DFT results

ferruccite (NaBF4), +2.4% uniaxial strain along [001] | DFT (PBEsol) (remark: without LO-TO splitting) | highest Γ-point phonon frequency 1090 cm-1
GaP (110)/ZnSnP2 (110) heterostructure | HSE06 hybrid DFT (remark: not checked against measurements) | valence band lineup (film measured from the substrate) -0.20 eV | conduction band lineup (film measured from the substrate) 0.30 eV
AgAuO2 [P21/c, no. 14] | r2SCAN meta-GGA | principal component of the electric field gradient at the silver site -17.8 ×10²¹ V/m² | EFG asymmetry parameter η at the Ag site 0.52 | principal component of the electric field gradient at the oxygen site -13.0 ×10²¹ V/m² | EFG asymmetry parameter η at the O site 0.49 | O quadrupolar coupling constant CQ (absolute value) 8.03 MHz | highest NQR transition frequency for O 2.31 MHz
Ba2SrPt [Cmmm, no. 65] | r2SCAN+rVV10 | 5p-projected electron count per Ba site in the occupied bands 6.0 | normalized first moment of the occupied Ba 5p projected density of states about EF -14.40 eV | 5d-projected electron count per Pt site in the occupied bands 9.5 | normalized first moment of the occupied Pt 5d projected density of states about EF -3.15 eV
Ni5Cu7 [Cmmm, no. 65] | DFT (PBEsol) (remark: without LO-TO splitting) | highest Γ-point phonon frequency 285 cm-1
YbRhIn4 [Pmma, no. 51] | r2SCAN meta-GGA | incompressibility 73 GPa
Sm2ThS5 [Pnma] | r2SCAN meta-GGA | hole effective mass along a 0.81 m0 | effective hole mass along the crystallographic c axis 0.86 m0 | hole eff. mass (b direction) 1.9 m0
CaCoB14 [Imma] | r2SCAN meta-GGA | nearest-neighbour B–B distance 1.75 Å | dNN(Co–B) 2.10 Å | dNN(Ca–B) 2.50 Å